trigonal Ta$_2$C(01$\bar{1}$1) on orthorhombic As$_2$SO$_6$(001) by r2SCAN+rVV10 with HSE06 band edges (remark: this method failed a lab check: a barrier's change between two metals on one substrate) => Schottky barrier to the conduction band 3.05 eV, Schottky barrier to the valence band 2.67 eV
AgAsO2 (C2) by DD-RSH-CAM with spin-orbit coupling => calculated difference between the lowest direct and fundamental band gaps (E$_{dir}$ − E$_g$) in DD-RSH-CAM 0.24 eV
tetragonal Y$_4$Ag (I4/m) by r2SCAN => volume per atom 29.7 Å³ per atom
TaPd2Pt5 (I4/mmm) by r2SCAN => formation energy from the elements -0.46 eV atom⁻¹
orthorhombic CuScHfS$_4$ (Imma) by r2SCAN + spin-orbit coupling (remark: The undoped crystal's own electrons and holes change the coefficient by 10 μV/K or more up to 10¹⁸ per cm³ at 300 K, up to 10¹⁹ at 600 K and up to 10²⁰ at 900 K, and the second set's often at heavier doping and lower temperature too. Those values, of which some even have their sign reversed, hang on the gap, and on giving electrons and holes the same relaxation time. r2SCAN usually makes a gap too narrow. HSE06 gives these bands a gap of 0.89 eV) => intrinsic electrical conductivity in the c direction divided by the relaxation time at 300 K 0.033 ×10¹⁸ per Ω m s, intrinsic electrical conductivity in the c direction divided by the relaxation time at 600 K 0.54 ×10¹⁸ per Ω m s, intrinsic electrical conductivity in the c direction divided by the relaxation time at 900 K 1.7 ×10¹⁸ per Ω m s
triclinic Hf$_3$TiB$_8$O$_{20}$ (P1) by HSE06 => calculated bandgap energy 4.02 eV
tetragonal La$_2$HfRh$_3$As$_4$ (P$\bar{4}$m2) by r2SCAN => imaginary part of the interband dielectric function at 0.5 eV 44, imaginary part of the interband dielectric function at 0.75 eV 26, imaginary part of the interband dielectric function at 1 eV 20, imaginary part of the interband dielectric function at 1.25 eV 19, imaginary part of the interband dielectric function at 1.5 eV 15, imaginary part of the interband dielectric function at 2 eV 16
(0001)-oriented rhombohedral Bi$_2$SnTe$_4$ surface (R$\bar{3}$m), Te-terminated, with Bi beneath by r2SCAN+rVV10 => perpendicular relaxation of the outermost tellurium atoms away from the slab's central plane -0.02 angstrom